alpha-pentatantalum trisilicide, face: (0 0 1) / r2SCAN / area fraction of {001} facets in the Wulff shape: 1 %